Calculated properties

trigonal Co4 Fe3 Pt3 (space group No. 156) by DFT (PBEsol) => cell volume V 124.5 Å³, number of formula units Z 1
monoclinic Mo1 S4 V1 (space group No. 12) by r²SCAN+D3(BJ) => unit cell volume (Z = 4) 418.5 Å³
monoclinic Ga2 In2 S1 Se2 Te1 (space group No. 8) by rVV10 => volume of the conventional unit cell (16 atoms) 462.1 Å³
trigonal Be2 Ca1 O5 Si1 (space group No. 159) by r2SCAN meta-GGA => unit cell volume 167.4 Å³, number of atoms in the cell 18
tetragonal Ge3 Ta5 (space group No. 140) by r²SCAN+rVV10 => unit-cell volume 523.8 Å³, number of formula units Z 4
triclinic Li4 P2 Pd1 S8 (space group No. 2) by r2SCAN meta-GGA => volume of the conventional unit cell 312.4 Å³, number of formula units Z 1
monoclinic Al1 Ga1 In4 P6 (space group No. 6) by DFT (PBE) => cell volume V (Z = 1) 293.3 Å³
cubic Cr4 Ge6 Ir7 (space group No. 229) by DFT (PBE) => unit cell volume (Z = 2) 521.2 Å³
As4O3S3 (space group C2) by r²SCAN+D3(BJ)-ATM => conventional cell volume 412.8 Å³, number of atoms in the cell 20
tetragonal Hg1 Ti8 (space group No. 139) by HSE06 hybrid DFT => unit cell volume (Z = 2) 314.9 Å³
monoclinic Bi1 Na2 Nd1 S4 (space group No. 10) by r2SCAN meta-GGA => volume of the conventional unit cell 193.5 Å³, number of atoms in the cell 8
rhombohedral Ca1 Cr1 F6 (space group No. 148) by SevenNet-0 (machine-learned potential) => unit-cell volume (hexagonal axes, Z = 3) 415.9 Å³